Computed values

Task: estimate the r2SCAN result for Zr5Sc2O13 in R3.
Answer: highest polar longitudinal frequency 755 cm-1

Task: estimate the r2SCAN result for Al2CaAs2 in R-3m.
Answer: highest polar longitudinal frequency 329 cm-1

Task: estimate the r2SCAN+U and HSE06 result for V5O12 in C2.
Answer: highest polar longitudinal frequency 1074 cm-1

Q: What does r2SCAN+rVV10 and HSE06 give for Pd2MnO6 in P-31m?
A: The highest polar longitudinal frequency is 660 cm-1.

Q: What does r2SCAN give for Bi6SeO12 in R-3?
A: The highest polar longitudinal frequency is 651 cm-1.

Task: estimate the r2SCAN result for ScLiP2O7 in P21.
Answer: highest polar longitudinal frequency 1258 cm-1

Task: estimate the PBEsol+U result for double perovskite ReInSr2O6.
Answer: highest polar longitudinal frequency 688 cm-1

Task: estimate the r2SCAN result for Ga5As2PS3 in Pmm2.
Answer: highest polar longitudinal frequency 435 cm-1